## Al3AsInSb3 (space group Amm2)
MACE-MPA-0 (machine-learned potential) results
polycrystalline shear modulus in the Voigt-Reuss-Hill approximation: 23.97 GPa
VRH Young's modulus: 62.12 GPa
VRH Poisson's ratio: 0.296
empirical Vickers hardness estimate: 3.619 GPa
polycrystalline longitudinal sound velocity: 4.305 km/s
S-wave velocity of the polycrystalline material: 2.318 km/s

## CsKLiSb (space group P21/m)
PET-MAD-S 1.6+D3(BJ) (machine-learned potential) results
polycrystalline shear modulus in the Voigt-Reuss-Hill approximation: 7.37 GPa
VRH Young's modulus: 18.87 GPa
VRH Poisson's ratio: 0.279
polycrystalline longitudinal sound velocity: 2.692 km/s
S-wave velocity of the polycrystalline material: 1.490 km/s
Debye temperature derived from elastic moduli: 147.5 K

## Al3Ru3W2 (space group Amm2)
PET-OMAD-S (machine-learned potential) results
polycrystalline shear modulus in the Voigt-Reuss-Hill approximation: 88.66 GPa
VRH Young's modulus: 235.4 GPa
VRH Poisson's ratio: 0.328
polycrystalline longitudinal sound velocity: 5.619 km/s
S-wave velocity of the polycrystalline material: 2.844 km/s
Debye temperature derived from elastic moduli: 391.6 K